{"formula": "SnPbS2", "sg": "P4/mmm", "xc": "MACE-MPA-0 (machine-learned potential)", "unit cell volume (4 atoms) [Å³]": 104.6}
{"formula": "TaW₂", "sg": "I4/mmm, no. 139", "xc": "EAM (force field)", "unit cell volume (Z = 2) [Å³]": 98.65}
{"formula": "LiPt₃", "sg": "Pm3̄m, no. 221", "xc": "OFR2", "unit cell volume [Å³]": 56.44, "number of formula units Z": 1}
{"formula": "LiVN₂", "sg": "P4/nmm, no. 129", "xc": "r2SCAN meta-GGA", "unit cell volume [Å³]": 87.60, "number of atoms in the cell": 8, "volume per atom [Å³]": 10.95}